DFT results

We ran DFT-HSE06 on Mg₃VO₄ (space group No. 13) and found that its unit-cell volume (16 atoms) is 151.1 Å³.